Simulation summary

According to r²SCAN, HfSnSe4 in Cmmm has a crystallographic density Dx of 6.362 g/cm^3, an average nearest-neighbor distance ⟨dNN⟩ of 2.641 Å, a lattice constant a of 8.930 Å, a b-axis lattice constant of 9.098 Å, a c of 3.939 Å and a mean Hf-site bond distance (CN = 6) of 2.648 Å.
According to PBEsol, CuAl in Pm-3m, No. 221 has a crystallographic density Dx of 5.841 g/cm^3, an average nearest-neighbor distance ⟨dNN⟩ of 2.557 Å, a lattice constant a of 2.952 Å and a mean Cu-site bond distance (CN = 8) of 2.557 Å. Experimentally, CuAl (body-centered orthorhombic) has a density of 5.13 g/cm³.
At the r²SCAN level, K3B6O10Cl in R3m shows a crystallographic density Dx of 2.42 g/cm^3, an E_compound − E_competing phases of -13 meV per atom and a cohesive energy (E_coh) of 6.03 eV/atom. In the lab, it shows a density of 2.428 g/cm³ (calculated from X-ray cell, X-ray diffraction).
According to r²SCAN, ThIr2B2C in I4/mmm, No. 139 has a crystallographic density Dx of 13.89 g/cm^3, an E_compound − E_competing phases of -64 meV per atom, a cohesive energy (E_coh) of 7.44 eV/atom and a DOS(EF) of 0.20 per eV per atom.